* rutile GeO2 [P42/mnm], Ge vacancy: PBE0 (remark: v_Ge(-4) may not be converged; v_Ge can rearrange into a lower defect) trap level Et − Ev (-3/-4) 2.42 eV
* C-type Sc2O3, Zr-on-Sc substitution paired with a Sc monovacancy: r2SCAN (remark: at or just beyond a band edge in HSE06) trap level Et − Ev (-2/-4) 4.95 eV
* orthorhombic scandium sulfide (Sc2S3) [Fddd, #70], S monovacancy, atomic position 16e: 0.37, 0.12, 0.12: HSE06 (remark: further charges may be stable) trap level Et − Ev (+2/+1) 1.91 eV, trap depth Ec − Et (+2/+1) 0.08 eV, trap level Et − Ev (+1/0) 1.97 eV, trap depth Ec − Et (+1/0) 0.02 eV
* orthorhombic sodium tantalum oxide (NaTa3O8) [Ibam, #72], Ta self-interstitial: HSE06 trap level Et − Ev (+4/+1) 3.52 eV, trap depth Ec − Et (+4/+1) 0.71 eV
* Zn2BeO3 [Imm2], Zn on Be's site: DD-RSH-CAM (remark: further charges may be stable) trap level Et − Ev (+2/0) 0.21 eV, trap depth Ec − Et (+2/0) 4.95 eV
* hexagonal strontium tantalum oxide (Sr4Ta2O9) [P6_3/m, #176], O monovacancy, 12i site at (0.08, 0.35, 0.6): HSE06 trap level Et − Ev (+2/+1) 3.34 eV, trap depth Ec − Et (+2/+1) 2.55 eV, trap level Et − Ev (+1/0) 4.00 eV, trap depth Ec − Et (+1/0) 1.90 eV, trap level Et − Ev (0/-1) 5.43 eV, trap depth Ec − Et (0/-1) 0.46 eV
* orthorhombic cesium erbium cadmium telluride (CsErCdTe3) [Cmcm, #63], Zr-on-Er substitution: HSE06 (remark: 4f levels left out) trap level Et − Ev (+1/0) 1.13 eV, trap depth Ec − Et (+1/0) 1.07 eV, trap level Et − Ev (0/-1) 2.01 eV, trap depth Ec − Et (0/-1) 0.18 eV
* corundum-type Ta2Mg4O9, Ta self-interstitial: HSE06 trap level Et − Ev (+4/+3) 3.70 eV, trap depth Ec − Et (+4/+3) 2.34 eV, trap level Et − Ev (+3/+2) 4.08 eV, trap depth Ec − Et (+3/+2) 1.96 eV
* monoclinic RuPS [P2_1/c, #14], S monovacancy: r2SCAN with HSE06 band edges trap level Et − Ev (-1/-2) 0.99 eV, trap depth Ec − Et (-1/-2) 0.24 eV
* cubic Y2O3 [Ia-3], Sn on Y's site, site 8a at 0 0 0: HSE06 trap level Et − Ev (+1/-1) 3.97 eV, trap depth Ec − Et (+1/-1) 1.68 eV, trap level Et − Ev (-1/-2) 5.37 eV, trap depth Ec − Et (-1/-2) 0.28 eV, trap level Et − Ev (-2/-3) 5.40 eV, trap depth Ec − Et (-2/-3) 0.25 eV
* orthorhombic Sn2OCN2 [Pccn, #56], N on the Sn site: HSE06 trap level Et − Ev (0/-1) 0.01 eV, trap depth Ec − Et (0/-1) 1.98 eV
* orthorhombic barium titanium oxide (BaTiO3) [C222_1, #20], Ba monovacancy, Wyckoff position 8c at (0.01, 0.33, 0.1): r2SCAN with HSE06 band edges trap level Et − Ev (+3/+2) 0.97 eV, trap depth Ec − Et (+3/+2) 2.63 eV, trap level Et − Ev (+2/-2) 1.06 eV, trap depth Ec − Et (+2/-2) 2.54 eV
* Cd2OSe [I-42d], Cd vacancy: HSE06 (remark: further charges may be stable) trap level Et − Ev (+4/+2) 0.29 eV, trap depth Ec − Et (+4/+2) 0.55 eV, trap level Et − Ev (+2/+1) 0.80 eV, trap depth Ec − Et (+2/+1) 0.03 eV, trap level Et − Ev (+1/0) 0.84 eV, trap depth Ec − Et (+1/0) 0.00 eV
* tetragonal Ga2MgSiN4 [I-42m, #121], Si on the Ga site: HSE06 trap level Et − Ev (+1/0) 4.15 eV, trap depth Ec − Et (+1/0) 0.05 eV
* triclinic barium phosphide (BaP8) [P-1, #2], S-on-P substitution, 2i site at (0.1, 0.38, 0.67): HSE06 (remark: further charges may be stable) trap level Et − Ev (+1/-1) 0.90 eV, trap depth Ec − Et (+1/-1) 0.54 eV
* a-La2Hf2O7, Cl-on-O substitution, arithmetic mean over sites: HSE06 (remark: this method failed its lab check; a learned potential made the glass; the carrier often lies away from the defect) trap level Et − Ev (+1/0) 4.61 eV, trap depth Ec − Et (+1/0) 0.72 eV, trap level Et − Ev (0/-1) 4.60 eV, trap depth Ec − Et (0/-1) 0.73 eV, trap level Et − Ev (+1/-1) 4.61 eV, trap depth Ec − Et (+1/-1) 0.73 eV